First-principles data

Formula; Space group; System; Method; Remark; net magnetic moment μ [μ_B/atom]
Cr₅V₃Ti₄; #38; -; r²SCAN; -; 0.00
MoTl₂CsBr₈; #10; -; r2SCAN+U+rVV10; -; 0.00
Nb₃₆Sr₅BaO₉₆; #5; -; r²SCAN; -; 0.00
MnRh4Ge2; R-3m; -; r²SCAN; -; 0.00
In₂NiPd₉; #123; -; r²SCAN; -; 0.16
FeOHCl; #14; -; r2SCAN+U+rVV10; -; 0.00
La4CBiSb; Cmcm; -; r2SCAN+rVV10; -; 0.17
C₁₈H₃₀N₈NiO₁₀; #2; -; r2SCAN+rVV10; -; 0.03
PtCr₂WC; #123; +1% biaxial strain in the (001) plane; HSE06; -; 0.05
SnMg₃O; #221; -; r2SCAN+rVV10; -; 0.00
Ga₂Mg₂Se₂S₃; #164; -; HSE06+D3; -; 0.00
W₂TaRbSe₆; #189; -; r2SCAN+rVV10; -; 0.00
CoTiZr; #74; -; r²SCAN; the magnetic order is undecided; 0.00
RhCaBa₃O₆; #167; -; r²SCAN; -; 0.09
MnTlAgTe₂; #22; at 2 GPa; HSE06; -; 0.00
V₉Sb₇O₃₂; #2; -; r2SCAN+U; -; 0.00
Cs2Ba3Bi4; Pnma; -; r2SCAN+rVV10; -; 0.00
CsCeZnTe3; Cmcm; -; r2SCAN+rVV10; -; 0.00
CoCu₆GeS₈; #216; -; r²SCAN; -; 0.11
TiGeMoO₆; #31; -; r2SCAN+U; -; 0.00
Ag2SnF7; C2/c; -; r²SCAN; -; 0.10
B2 RuHf; -; -; PBE+D3; -; 0.00
NaTa12Nb4W5TeSe; P4mm; -; r²SCAN; -; 0.00
MoNbBa₂O₆; #166; -; HSE06; -; 0.00